First-principles data

Task: estimate the PBEsol+DMFT result for C15 TaV2 in Fd-3m.
Answer: electronic specific heat coefficient Cel/T 16.794 mJ/(mol K²)

Q: What does PBEsol+DMFT give for CaRu2S5O in Cm?
A: The electronic specific heat coefficient Cel/T is 6.939 mJ/(mol K²).

Task: estimate the PBEsol+DMFT result for BaLaNi2As2 in P-3m1.
Answer: electronic specific heat coefficient Cel/T 7.134 mJ/(mol K²)

Task: estimate the PBEsol+DMFT result for Ru3Ir4Co in Amm2.
Answer: electronic specific heat coefficient Cel/T 27.536 mJ/(mol K²)

Task: estimate the PBEsol+DMFT result for FeBe3 in P4/mmm (-1.6% uniaxial strain along [110]) (remark: not the ground state).
Answer: electronic specific heat coefficient Cel/T 21.856 mJ/(mol K²)

Q: What does PBEsol+DMFT give for FeCoSi in Pnma?
A: The electronic specific heat coefficient Cel/T is 27.666 mJ/(mol K²).

Q: What does PBEsol+DMFT give for Mg3Cu3S4Te2 in P3m1 (at 2 GPa)?
A: The electronic specific heat coefficient Cel/T is 16.38 mJ/(mol K²).

Q: What does PBEsol+DMFT give for the (110) surface of ScIrCoSn in F-43m (4.4 Å film)?
A: The electronic specific heat coefficient Cel/T is 8.456 mJ/(mol K²).

Q: What does PBEsol+DMFT give for CoTiN2 in P3m1?
A: The electronic specific heat coefficient Cel/T is 9.424 mJ/(mol K²).

Task: estimate the PBEsol+DMFT result for K2NiF4-type Sr2VO4.
Answer: electronic specific heat coefficient Cel/T 34.580 mJ/(mol K²)

Q: What does PBEsol+DMFT give for MoAs2 in Cmc21 (+1% biaxial strain in the (001) plane)?
A: The electronic specific heat coefficient Cel/T is 1.833 mJ/(mol K²).

Task: estimate the PBEsol+DMFT result for Zr2Co2Li in Immm.
Answer: electronic specific heat coefficient Cel/T 11.365 mJ/(mol K²)

Q: What does PBEsol+DMFT give for LaRhGeO in P4/nmm?
A: The electronic specific heat coefficient Cel/T is 3.276 mJ/(mol K²).

Task: estimate the PBEsol+DMFT result for Ti2Co3Al in P4/mmm (-2.25% biaxial strain in the (001) plane, other dimensions held).
Answer: electronic specific heat coefficient Cel/T 26.460 mJ/(mol K²)

Q: What does PBEsol+DMFT give for AgFeSnSe4 in Imma?
A: The electronic specific heat coefficient Cel/T is 31.493 mJ/(mol K²).

Task: estimate the PBEsol+DMFT result for TiVMo2Se4Te4 in P3m1 (2 + 2 superlattice).
Answer: electronic specific heat coefficient Cel/T 21.49 mJ/(mol K²)

Task: estimate the PBEsol+DMFT result for FePdS2 in P-6m2 (-1% uniaxial strain along [0001]).
Answer: electronic specific heat coefficient Cel/T 11.736 mJ/(mol K²)

Q: What does PBEsol+DMFT give for CuAsSe4 in I-4?
A: The electronic specific heat coefficient Cel/T is 11.406 mJ/(mol K²).

Task: estimate the PBEsol+DMFT result for NiCu4Al2 in R-3m.
Answer: electronic specific heat coefficient Cel/T 5.761 mJ/(mol K²)

Q: What does PBEsol+DMFT give for AgNi2VS4 in P-42m (+2.4% uniaxial strain along [110], other dimensions held)?
A: The electronic specific heat coefficient Cel/T is 60.944 mJ/(mol K²).

Q: What does PBEsol+DMFT give for the (10-10) surface of FeB2 in P63/mmc (9.6 Å film)?
A: The electronic specific heat coefficient Cel/T is 4.902 mJ/(mol K²).

Q: What does PBEsol+DMFT give for VS in I41md (on the lattice of NbS)?
A: The electronic specific heat coefficient Cel/T is 12.566 mJ/(mol K²).

Q: What does PBEsol+DMFT give for HfNb6P4 in P-6m2?
A: The electronic specific heat coefficient Cel/T is 28.06 mJ/(mol K²).

Task: estimate the PBEsol+DMFT result for Ir2Ni2GeSi in P4mm.
Answer: electronic specific heat coefficient Cel/T 16.710 mJ/(mol K²)

Task: estimate the PBEsol+DMFT result for L12 TiPd3.
Answer: electronic specific heat coefficient Cel/T 4.008 mJ/(mol K²)

Task: estimate the PBEsol+DMFT result for PtPd3Co4 in I4/mmm.
Answer: electronic specific heat coefficient Cel/T 388.80 mJ/(mol K²)

Task: estimate the PBEsol+DMFT result for Fe3GaSi2 in P6/mmm (-0.8% biaxial strain in the (0001) plane).
Answer: electronic specific heat coefficient Cel/T 99.66 mJ/(mol K²)

Q: What does PBEsol+DMFT give for Ta3NbW2C3 in P3m1?
A: The electronic specific heat coefficient Cel/T is 7.965 mJ/(mol K²).

Q: What does PBEsol+DMFT give for Ag6Ni2RhAu3 in Cmmm?
A: The electronic specific heat coefficient Cel/T is 36.31 mJ/(mol K²).

Q: What does PBEsol+DMFT give for RuCo2Ni2 in C2/m?
A: The electronic specific heat coefficient Cel/T is 45.675 mJ/(mol K²).

Q: What does PBEsol+DMFT give for Zr2V3Al in R-3m?
A: The electronic specific heat coefficient Cel/T is 32.562 mJ/(mol K²).

Q: What does PBEsol+DMFT give for Y2Re3NiSi4 in P-4m2?
A: The electronic specific heat coefficient Cel/T is 14.65 mJ/(mol K²).